Calculated properties

| Compound | Symmetry | Functional | Remark | Result |
|---|---|---|---|---|
| Ta3Sb in contact with a-Al2O3 | - | DFT (r2SCAN) | a learned potential made the glass | vacuum work function of the electrode cleaved from the insulator 4.265 eV; unrelaxed work of separation 0.761 J/m² |
| CoNi3Sc2Si4 | P-4m2 | DFT (r2SCAN) | metallic, and in good metals electrons carry most of the heat | ratio of bulk modulus to shear modulus 2.21; longitudinal sound velocity vL 6.89 km s⁻¹; shear wave velocity 3.66 km s⁻¹; mean sound speed 4.09 km s⁻¹; Debye temperature 511 K; minimum lattice thermal conductivity κ_min 1.4 W/mK |